Computed values

alpha-Ti3SiC2 was studied in DFT (PBE), where its magnetic moment per atom equals 0.00 Bohr magnetons per atom.

Cs2Ag2USe4 in C2/m was studied in r2SCAN+rVV10, where its magnetic moment per atom equals 0.00 Bohr magnetons per atom.

Within r2SCAN meta-GGA, ordered Fe3Ge0.5Si0.5 in P4/mmm, no. 123 is found to have a magnetic moment per atom of 1.93 Bohr magnetons per atom.

Mg2ZrAg in P4/mmm, no. 123 was studied in r2SCAN meta-GGA, where its magnetic moment per atom equals 0.00 Bohr magnetons per atom.

Li3Ni2F7 in Cmc2_1, no. 36 was studied in r2SCAN+U, where its magnetic moment per atom equals 0.00 Bohr magnetons per atom.

Sc3As2S in Immm, no. 71 was studied in r2SCAN+rVV10, where its magnetic moment per atom equals 0.00 Bohr magnetons per atom.

VBe3 in P63/mmc was studied in r2SCAN meta-GGA, where its magnetic moment per atom equals 0.00 Bohr magnetons per atom.

Within r2SCAN+rVV10, VOTe in Pmmn is found to have a magnetic moment per atom of 0.50 Bohr magnetons per atom.

Within DFT (PBEsol), NaPVO4 in I-4, no. 82 (on the lattice of NaBVO4) is found to have a magnetic moment per atom of 0.43 Bohr magnetons per atom.

Within r2SCAN meta-GGA, the (11-20) surface plane of Fe2Si in P-3m1, no. 164 (5.8 Å film) is found to have a magnetic moment per atom of 1.42 Bohr magnetons per atom.

Within r2SCAN meta-GGA, Mg2NbN3 in Ccc2 is found to have a magnetic moment per atom of 0.00 Bohr magnetons per atom.

Within r2SCAN+rVV10, PbY3Mn4Te20 in Pmm2, no. 25 is found to have a magnetic moment per atom of 0.00 Bohr magnetons per atom.

Within r2SCAN+rVV10, CaLuAgTe3 in R3m, no. 160 is found to have a magnetic moment per atom of 0.00 Bohr magnetons per atom.

Ti4NiGa3 in Pmm2, no. 25 was studied in r2SCAN meta-GGA, where its magnetic moment per atom equals 0.14 Bohr magnetons per atom.

Within r2SCAN meta-GGA, Ca2La2Zn3 in R-3m, no. 166 is found to have a magnetic moment per atom of 0.00 Bohr magnetons per atom.

ScCoB2 in Cmcm, no. 63 was studied in DFT (PBEsol), where its magnetic moment per atom equals 0.00 Bohr magnetons per atom.

Within OFR2, CrIr3 in Pm-3m, no. 221 (-0.75% uniaxial strain along [111]) is found to have a magnetic moment per atom of 0.31 Bohr magnetons per atom.

Within r2SCAN+rVV10, Y6C3Te2 in C2/m, no. 12 (remark: the magnetic order is undecided) is found to have a magnetic moment per atom of 0.11 Bohr magnetons per atom.

IrCo3Ni in Imm2 (+2% biaxial strain in the (010) plane, other dimensions held) was studied in DFT (PBEsol), where its magnetic moment per atom equals 0.00 Bohr magnetons per atom.

Within r2SCAN meta-GGA, Cu2CoGeS4 in I-42m is found to have a magnetic moment per atom of 0.00 Bohr magnetons per atom.

ordered Mg0.25Hg0.75S in P-43m, no. 215 was studied in r2SCAN+rVV10, where its magnetic moment per atom equals 0.00 Bohr magnetons per atom.

Within r2SCAN+U, YCoW2O8 in P-1, no. 2 (remark: the magnetic order is undecided) is found to have a magnetic moment per atom of 0.17 Bohr magnetons per atom.

Within r2SCAN meta-GGA, MnTa2Se4 in C2/m, no. 12 is found to have a magnetic moment per atom of 0.67 Bohr magnetons per atom.

SrGe2O5 in P43 was studied in r2SCAN+U, where its magnetic moment per atom equals 0.00 Bohr magnetons per atom.

CsOsF6 in R-3m, no. 166 was studied in SOGGA, where its magnetic moment per atom equals 0.38 Bohr magnetons per atom.

Sc3Hf2N5 in R-3m, no. 166 was studied in r2SCAN meta-GGA, where its magnetic moment per atom equals 0.00 Bohr magnetons per atom.

U4Ir4TlIn in P4/m, no. 83 was studied in DFT (PBEsol), where its magnetic moment per atom equals 0.24 Bohr magnetons per atom.

Within r2SCAN meta-GGA, Tl2BaRuF8 in P2/m, no. 10 is found to have a magnetic moment per atom of 0.00 Bohr magnetons per atom.

Within r2SCAN meta-GGA, Cu3RuO5 in P2/m, no. 10 is found to have a magnetic moment per atom of 0.00 Bohr magnetons per atom.

Hf2GeO2 in P21/m was studied in r2SCAN meta-GGA, where its magnetic moment per atom equals 0.00 Bohr magnetons per atom.

Within r2SCAN meta-GGA, MnPt8 in Immm, no. 71 is found to have a magnetic moment per atom of 0.00 Bohr magnetons per atom.

Within r2SCAN meta-GGA, Ti4VN4 in I4/m, no. 87 is found to have a magnetic moment per atom of 0.15 Bohr magnetons per atom.